DFT results

Pd8C (Fm-3m, cubic) | r²SCAN | formation energy per atom: 0.06 eV per atom
Y3MgAg2 (P4/mmm) | r²SCAN | formation energy per atom: -0.24 eV per atom
Ti2Nb6Pt (C2/m, monoclinic) | r²SCAN | formation energy per atom: -0.21 eV per atom
SiO(SeO3) (P21, monoclinic) | r²SCAN+rVV10 | formation energy per atom: -1.85 eV per atom
Y2Zn5Sn (Cmcm, orthorhombic) | r²SCAN | formation energy per atom: -0.50 eV per atom
manganese carbodiimide (P63/mmc, hexagonal) | GGA-PBEsol (remark: not the ground state) | formation energy per atom: 0.05 eV per atom
RbBaHgSb (F-43m) | LDA | formation energy per atom: -0.66 eV per atom
Ga4TiO8 (C2/m) | HSE06 | formation energy per atom: -2.25 eV per atom
Au4SnGe2 (C2/m) | r²SCAN | formation energy per atom: 0.06 eV per atom
LaNi2Ge (Pmma) | r²SCAN | formation energy per atom: -0.57 eV per atom
Fe2(OH)3Cl (P21/c) | r²SCAN+U | formation energy per atom: -1.29 eV per atom
Cs2Pa3UO12 (R-3m) | r²SCAN | formation energy per atom: -3.28 eV per atom
Zr12Al8N3 (R32) | r²SCAN | formation energy per atom: -0.83 eV per atom
DyRu2P2 (I4/mmm, tetragonal) | SevenNet-0 (machine-learned potential) | formation energy per atom: -1.06 eV per atom
Ni2AuSi4 (R-3m) | r²SCAN | formation energy per atom: -0.32 eV per atom
RbAgScBr5 (C2/c, monoclinic) | r²SCAN+rVV10 | formation energy per atom: -1.56 eV per atom